Computed values

Formula, Symmetry, Theory, Result, experiment
GaZn3Sr3, "C2/m, no. 12", r²SCAN, shear modulus 17.1 GPa; Young's modulus 43.5 GPa; Poisson ratio 0.27; density 4.50 g/cm³; hydrostatic bulk modulus 30.9 GPa; universal anisotropy index 0.29, -
Nb3SiN, "Cmcm, no. 63", r²SCAN, shear modulus 124 GPa; Young's modulus 317 GPa; Poisson ratio 0.28; density 7.56 g/cm³; hydrostatic bulk modulus 238 GPa; universal anisotropy index 0.23, -
NiZn2AsO6, "C2/c, no. 15", r2SCAN+U, shear modulus 61.8 GPa; Young's modulus 166 GPa; Poisson ratio 0.34; density 5.83 g/cm³; hydrostatic bulk modulus 173 GPa; universal anisotropy index 1.8, -
AlAu6La, "P4/mmm, no. 123", r²SCAN, shear modulus 16.1 GPa; Young's modulus 46.2 GPa; Poisson ratio 0.43; density 13.5 g/cm³; hydrostatic bulk modulus 110 GPa; universal anisotropy index 3.8, -
Al2CO, R-3m, r²SCAN, shear modulus 137 GPa; Young's modulus 335 GPa, -
Zn23Gd6, "Fm-3m, no. 225", r²SCAN, shear modulus 45.0 GPa; Young's modulus 114 GPa; Poisson ratio 0.27; density 8.08 g/cm³; hydrostatic bulk modulus 81.0 GPa; universal anisotropy index 0.25, -
3C-GaP, -, r²SCAN, shear modulus 58 GPa; Young's modulus 142 GPa, "shear modulus = 56.5 GPa, Young's modulus = 142 GPa"
SrF2, "P-62m, no. 189", r²SCAN, shear modulus 39 GPa; Young's modulus 102 GPa, "SrF2 (Fm-3m): Young's modulus = 85 GPa (single crystal); SrF2 (fluorite, Fm-3m): shear modulus = 34.91 GPa (295 K, Hill average of single-crystal constants, ultrasonic pulse)"